DFT results

* tetragonal Rh$_4$YLa$_2$Sb$_3$ [#115], Rh$_\text{i}^{×}$ center, 30-atom cell: r2SCAN largest shift of a host atom 1.355 Å
* B20 AlPt: WC density of states within about 0.2 eV of the Fermi level 0.216 states/eV per atom
* tetragonal PuTl$_2$F$_6$ [#136]: r2SCAN sizes of spin moments (with spin-orbit coupling, Pu) 3.35 μB, net spin moment (with spin-orbit coupling) 3.84 μB per formula unit
* monoclinic Ta$_2$CrO$_5$N [#8]: r²SCAN+U magnetic moment 0.00 μB per atom
* cubic PdSc [#221], (110) facet: r2SCAN work function 3.61 eV
* monoclinic CuLiO$_2$ [#12], temperature: 300: r²SCAN+U lattice thermal conductivity in its best direction at 300 K by the Boltzmann equation in r2SCAN+U 33.05 W/(m K), mean lattice thermal conductivity with one isotope of each element at 300 K by the Boltzmann equation in r2SCAN+U 15.61 W/(m K), share of the heat-carrying phonons' scattering that is by four-phonon collisions at 300 K by the Boltzmann equation in r2SCAN+U 15.4 %, free path beyond which half of the heat is carried at 300 K by the Boltzmann equation in r2SCAN+U 15.9 nm, lattice thermal conductivity along a at 300 K by the Boltzmann equation in r2SCAN+U 6.09 W/(m K), lattice thermal conductivity along b at 300 K by the Boltzmann equation in r2SCAN+U 33.05 W/(m K)
* tetragonal ZnNi$_6$Co [#123]: r2SCAN unscreened plasma energy of free electrons 5.67 eV, least unscreened plasma energy over polarisations 5.23 eV, lowest plasmon 11.35 eV, plasmonic quality −ε1/ε2 at 633 nm 0.59, sunlight absorbed by an opaque piece 28 %, daylight through a 10 nm film 20 %
* SrNH [Pnma], Ba on Sr's site: r²SCAN with HSE06 band edges emission width at 300 K (electron capture at charge +1) 0.48 eV
* hexagonal ScBrCl [#186]: r²SCAN+rVV10 volume 24.0 Å³ per atom
* CuW$_x$Mo$_{1-x}$O$_4$ (x = 0.25) [#2], statistically disordered mixed crystal: r2SCAN formation energy -1.69 eV per atom
* orthorhombic AlIn$_2$N$_3$ [#36], N$_\text{i}$ center: r²SCAN with HSE06 band edges unpaired electrons (charge +2) 1, unpaired electrons (charge +1) 2, unpaired electrons (charge 0) 1
* tetragonal AlZn$_2$Ag [#119]: HSE06 density of states within about 0.2 eV of the Fermi level 0.290 states/eV per atom, mean Fermi velocity 12.48 10⁵ m/s, elastic constant C11 115.3 GPa, elastic constant C12 66.79 GPa, elastic constant C13 58.45 GPa, elastic constant C33 120.8 GPa
* tetragonal GaVMn$_2$ [#123]: r2SCAN states at the Fermi level per eV per atom of its element (Mn 3d) 0.19, states at the Fermi level per eV per atom of its element (V 3d) 0.34, states at the Fermi level per eV per atom of its element (Ga 4s) 0.040, states at the Fermi level per eV per atom of its element (Ga 4p) 0.15
* triclinic WBaN$_3$ [#1]: r2SCAN electron mass (at 8° from [1−10]) 0.83 m_e, electron mass (at 23° from [110]) 1.1 m_e, electron mass (at 9° from c) 2.6 m_e
* PdPt6Ni5 [Immm]: PET-OMat-S (machine-learned potential) lowest optical phonon at the zone centre (negative if imaginary) 72.48 cm⁻¹
* orthorhombic GeP$_2$ [#62], (001) facet: r2SCAN surface energy 0.05 J/m²
* amorphous Hf$_{0.4}$Si$_{0.34}$Al$_{0.26}$O$_{0.75}$N$_{0.75}$: r²SCAN+rVV10 (remark: a learned potential made the glass) harmonic heat capacity (500 K) 0.470 J/(g K), harmonic heat capacity (600 K) 0.494 J/(g K)
* orthorhombic Ta$_3$N$_5$, F$_\text{N}$ center, site 8f at 0 0.05 0.12: r²SCAN with HSE06 band edges (remark: further charges may be stable) transition level above valence band (+2/+1) 2.22 eV, transition level below conduction band (+2/+1) 0.01 eV, transition level above valence band (+1/0) 2.23 eV, transition level below conduction band (+1/0) 0.00 eV
* SrFe2(SO3)4 [P2/m]: r²SCAN+U shear modulus 31.9 GPa, Young's modulus 80.4 GPa, Poisson ratio 0.26, density 3.30 g/cm³, hydrostatic bulk modulus 51.8 GPa, universal anisotropy index 1.4
* K3SbS4 [Cmc21], at 300 K: r²SCAN+rVV10 frequency below which heat is carried in 100 nm grains (50%) 50 cm-1, frequency below which heat is carried in 100 nm grains (90%) 143 cm-1
* amorphous HfO$_2$-SiO$_2$-SrO-ZrO$_2$ (24 mol% SiO$_2$, 11 mol% SrO and 11 mol% ZrO$_2$, balance HfO$_2$): r²SCAN+rVV10 (remark: a learned potential made the glass; this method failed its lab check; its conductivities tend to be low) Allen-Feldman thermal conductivity at 300 K 0.682 W/(m K), thermal diffusivity at 300 K 0.299 mm²/s
* trigonal BiPO$_4$(0001) on top of trigonal La$_2$O$_2$Se(0001): r²SCAN+rVV10 work of separation 0.81 J/m², shortest distance across 2.06 Å, interface dipole 0.22 eV
* Nd4Cu2O7 [C2/m]: r2SCAN rms displacement at 298 K (Nd, a) 0.072 Å, rms displacement at 298 K (Nd, b) 0.069 Å, rms displacement at 298 K (Nd, c) 0.074 Å, rms displacement at 298 K (Cu, a) 0.102 Å, rms displacement at 298 K (Cu, b) 0.088 Å, rms displacement at 298 K (Cu, c) 0.097 Å
* rhombohedral Sc$_7$CoBr$_{12}$ [#148], positive charge carriers (holes): r²SCAN + spin-orbit coupling (remark: The undoped crystal's own electrons and holes change the coefficient by 10 μV/K or more up to 10¹⁹ per cm³ at 300 K, up to 10²¹ at 600 K and up to 10²¹ at 900 K, and the second set's often at heavier doping and lower temperature too. Those values hang on the gap, and on giving electrons and holes the same relaxation time. r2SCAN usually makes a gap too narrow. HSE06 gives these bands a gap of 0.64 eV) Seebeck coefficient at 300 K (doping 1e+18 per cm³) 229 μV/K, Seebeck coefficient at 300 K (doping 1e+19 per cm³) 320 μV/K, Seebeck coefficient at 300 K (doping 1e+20 per cm³) 329 μV/K, Seebeck coefficient at 300 K (doping 1e+21 per cm³) 137 μV/K